First-principles data

Calculations on BiGe2S5Sb in R3m with optB88-vdW yield a unit-cell volume (hexagonal axes, Z = 3) of 667.0 Å³.
Calculations on hexagonal BiK3 in P63/mmc with PET-OMAD-S+D3(BJ) (machine-learned potential) yield a unit-cell volume (Z = 2) of 322.4 Å³.
Calculations on Mg2HfGa in P4/mmm with SCAN+rVV10 yield a cell volume V (4 atoms) of 74.56 Å³ and a volume per atom of 18.64 Å³.
Calculations on CuO4W in P-1 with r²SCAN+U yield a unit cell volume (36 atoms) of 504.4 Å³.
With revPBE, we obtain for monoclinic AlNbO4 in C2/m a volume of the unit cell of 294.2 Å³ and a number of formula units Z of 4.
With MACE-MPA-0 (machine-learned potential), we obtain for Co3Cu4Ni in P4/mmm a unit cell volume (Z = 1) of 91.60 Å³.
Calculations on HPSr2 in P3m1 with PET-OMAD-S (machine-learned potential) yield a unit cell volume of 115.2 Å³ and a number of atoms in the cell of 4.
With PBEsol, we obtain for N3O8Ti7 in C2/m a cell volume V (36 atoms) of 380.5 Å³.
Calculations on Al3Ga2N6Sc in Cm with PBE yield a unit cell volume (24 atoms) of 279.2 Å³ and a volume per atom of 11.63 Å³.
With r²SCAN+rVV10, we obtain for In2SSe in P4/nmm a cell volume of 186.6 Å³ and a number of formula units Z of 2.
With r2SCAN, we obtain for Ba5In5Pb in P-6m2 a volume of the conventional unit cell (11 atoms) of 403.6 Å³.
With r2SCAN, we obtain for La11O36V12 in P1 a volume of the conventional unit cell (59 atoms) of 707.4 Å³ and a volume per atom of 11.99 Å³.
Calculations on CdPSe3 in R-3 with LDA yield a unit cell volume (hexagonal axes, Z = 6) of 691.1 Å³.
With r2SCAN, we obtain for Cu2RuO6 in P-1 a volume of the unit cell of 274.0 Å³, a number of atoms in the cell of 18 and a volume per atom of 15.22 Å³.
With r2SCAN, we obtain for Ca3Ni7Si2 in R-3m a cell volume (hexagonal axes, Z = 3) of 524.9 Å³ and a volume per atom of 14.58 Å³.
Calculations on D022 Ni3V with PBEsol yield a unit cell volume of 86.11 Å³ and a number of formula units Z of 2.